FeSbO₄ in F222 was studied in DFT-PBE, where its total magnetic moment equals 0.00 μB per formula unit.
Within r²SCAN+rVV10, LiPaN₂ in Fm3̄m is found to have a total magnetic moment of 0.00 μB per formula unit.
Within r²SCAN+rVV10, CsKCd₂Cl₆ in Fm3̄m is found to have a total magnetic moment of 0.00 μB per formula unit.
inverse Heusler Fe₂CoSi in F4̄3m was studied in revPBE+D3, where its total magnetic moment equals 4.93 μB per formula unit.
HfV4O12 in Pbcn was studied in DFT (r2SCAN), where its total magnetic moment equals 0.00 μB per formula unit.
MnBe₃ in P6₃/mmc was studied in DFT (r2SCAN), where its total magnetic moment equals 2.49 μB per formula unit.
Within DFT (r2SCAN), B3 ZnO is found to have a total magnetic moment of 0.00 μB per formula unit.
Within r²SCAN+rVV10, Tl₂RuBrCl₅ in Fmm2 is found to have a total magnetic moment of 0.00 μB per formula unit.
SrCa2LaIr in P4/mmm was studied in DFT (r2SCAN), where its total magnetic moment equals 0.00 μB per formula unit.
Within DFT (r2SCAN), SrMg₃In in P6₃mc is found to have a total magnetic moment of 0.00 μB per formula unit.
Au4Cd3Zn in Pmma was studied in DFT (r2SCAN), where its total magnetic moment equals 0.00 μB per formula unit.
Within r²SCAN+rVV10, cubic BaCl₂ in Fm3̄m is found to have a total magnetic moment of 0.00 μB per formula unit.
BiFeO₃ in R3m was studied in TPSS (remark: other calculations of this phase find no net moment), where its total magnetic moment equals 4.82 μB per formula unit.
La₃AlO in Pm3̄m was studied in DFT-PBE, where its total magnetic moment equals 0.00 μB per formula unit.
Within DFT (r2SCAN), Sc₂NbGe₂ in P4/mbm is found to have a total magnetic moment of 0.00 μB per formula unit.
Fe₂CoPd₉ in P4/mmm was studied in BEEF-vdW, where its total magnetic moment equals 11.55 μB per formula unit.
Within LDA (VWN), Fe₂InSi in P4/mmm (remark: another spin order may be lower) is found to have a total magnetic moment of 1.25 μB per formula unit.
SnSe₂ in Fd3̄m was studied in r²SCAN+rVV10, where its total magnetic moment equals 0.00 μB per formula unit.
antifluorite Na₂Se in Fm3̄m was studied in DFT-PBE, where its total magnetic moment equals 0.00 μB per formula unit.
Within optB86b-vdW, Sn₄Sb₂Te in R3̄m is found to have a total magnetic moment of 0.00 μB per formula unit.
Within r²SCAN+rVV10, shandite-type Ni₃Pb₂Se₂ in R3̄m (remark: the magnetic order is undecided) is found to have a total magnetic moment of 0.35 μB per formula unit.
Within DFT (r2SCAN), YHf₅N₄ in C2/m is found to have a total magnetic moment of 0.00 μB per formula unit.
CaMnO₂ in R3̄m was studied in r²SCAN+U, where its total magnetic moment equals 0.00 μB per formula unit.
LaY2IrCl3 in P21/m was studied in r²SCAN+rVV10, where its total magnetic moment equals 0.00 μB per formula unit.